Computed values

Task: estimate the r2SCAN result for Ge6N8Sr in Imm2.
Answer: volume of the unit cell (30 atoms) 408.0 Å³

Q: What does r2SCAN give for Al3N5NiSi in P2_1?
A: The unit-cell volume (Z = 8) is 820.8 Å³.

Task: estimate the HSE06 result for wurtzite InAs in P63mc.
Answer: volume of the unit cell 113.7 Å³, number of formula units Z 2 and volume per atom 28.41 Å³

Q: What does r2SCAN+rVV10 give for the calcium bismuth iodide Ca2BiI in I4_1/amd?
A: The volume of the unit cell is 550.6 Å³, the number of atoms in the cell is 16 and the volume per atom is 34.41 Å³.

Task: estimate the r2SCAN result for TbScS3 in R32.
Answer: cell volume V (hexagonal axes) 702.3 Å³, number of atoms in the cell 30 and volume per atom 23.41 Å³

Task: estimate the GAM result for the calcium gold antimonide CaAuSb in P6_3mc (remark: doubtful: this method may have relaxed the cell to another structure than the given one).
Answer: unit cell volume (Z = 2) 163.7 Å³

Q: What does r2SCAN give for the Hf-Co-Ni compound HfCoNi in I4mm?
A: The conventional cell volume is 84.78 Å³ and the number of formula units Z is 2.

Q: What does PBE+U give for Er4GdAl15 in R-3m?
A: The cell volume V (hexagonal axes) is 1150 Å³ and the number of formula units Z is 3.

Q: What does r2SCAN give for the manganese tin oxide MnSnO4 in I4_1md?
A: The conventional cell volume (Z = 4) is 255.8 Å³.

Task: estimate the r2SCAN+D3 result for szomolnokite (FeSO4·H2O) in C2/c (remark: D3 may have made this false).
Answer: unit cell volume (Z = 4) 357.5 Å³ and volume per atom 9.930 Å³

Q: What does PBEsol give for the Ta-Mo compound TaMo2 in I4/mmm?
A: The cell volume V (Z = 2) is 95.77 Å³.

Task: estimate the HSE06 result for the Co-Cu-Al compound Co2CuAl4 in I4/mmm.
Answer: unit cell volume 188.8 Å³, number of formula units Z 2 and volume per atom 13.48 Å³

Q: What does r2SCAN+rVV10 give for molybdenum(V) sulfide (Mo2S5) in Cmcm?
A: The volume of the unit cell (56 atoms) is 1166 Å³.

Q: What does WC give for the titanium niobium molybdenum silicide TiNbMoSi6 in P2?
A: The unit cell volume is 125.4 Å³ and the number of formula units Z is 1.

Task: estimate the HSE06 result for the strontium nickel ruthenium germanide Sr2Ni3RuGe4 in C222.
Answer: unit cell volume (Z = 2) 361.7 Å³

Task: estimate the r2SCAN+rVV10 result for the potassium tin arsenide KSn3As3 in Pnma.
Answer: volume of the unit cell (Z = 4) 810.9 Å³

Task: estimate the r2SCAN+rVV10 result for CuGaGeP4Si in I-4.
Answer: cell volume 299.4 Å³ and number of atoms in the cell 16

Task: estimate the PBEsol result for the niobium titanium germanide NbTiGe in I4/mmm.
Answer: volume of the unit cell 191.9 Å³ and number of atoms in the cell 12

Task: estimate the r2SCAN result for the cesium barium lead telluride Cs2BaPb2Te4 in C2/m.
Answer: volume of the conventional unit cell (18 atoms) 810.2 Å³ and volume per atom 45.01 Å³

Task: estimate the r2SCAN result for AgTe in Pnma.
Answer: cell volume V (32 atoms) 857.9 Å³

Task: estimate the PBEsol result for the gallium aluminum nitride GaAlN2 in P-4m2.
Answer: volume of the conventional unit cell (8 atoms) 87.48 Å³

Task: estimate the rVV10 result for the potassium sodium silver oxide K2NaAgO2 in P-4m2.
Answer: cell volume V (Z = 1) 104.2 Å³ and volume per atom 17.36 Å³

Task: estimate the PBEsol result for RbKSnCl6 in I-4.
Answer: volume of the unit cell (Z = 2) 508.6 Å³

Q: What does PBEsol give for the Pt-Ir-Cu-Al compound Pt3Ir2CuAl6 in Cmmm?
A: The unit cell volume (Z = 2) is 330.0 Å³ and the volume per atom is 13.75 Å³.

Q: What does PET-OMat-S (machine-learned potential) give for HfWSiGe in P21/m (remark: doubtful: it relaxed to a cell whose proportions differ from the given one's by over 8%)?
A: The volume of the conventional unit cell is 131.5 Å³, the number of atoms in the cell is 8 and the volume per atom is 16.44 Å³.

Task: estimate the LDA result for CrGeN2 in P6_3/mmc.
Answer: cell volume V (8 atoms) 77.69 Å³

Task: estimate the r2SCAN result for the Sc-Rh-Cu compound Sc4Rh2Cu3 in C2/m.
Answer: unit cell volume 292.5 Å³, number of atoms in the cell 18 and volume per atom 16.25 Å³

Q: What does r2SCAN give for Pd5Pt2Cu4 in C2/m?
A: The unit cell volume (22 atoms) is 304.7 Å³.

Task: estimate the r2SCAN result for the Ru-Cu-Zn compound RuCu2Zn5 in I4/mmm.
Answer: unit cell volume (Z = 2) 206.9 Å³

Task: estimate the PBEsol result for the Y-Ag-Zn compound Y3AgZn2 in P-3m1.
Answer: cell volume 133.7 Å³, number of formula units Z 1 and volume per atom 22.28 Å³

Task: estimate the HSE12 result for CaCu2Si2N in Fmmm.
Answer: unit cell volume 355.9 Å³ and number of formula units Z 4

Task: estimate the PET-OMat-S (machine-learned potential) result for F6FeGe in R-3.
Answer: volume of the unit cell (hexagonal axes, Z = 3) 319.5 Å³ and volume per atom 13.31 Å³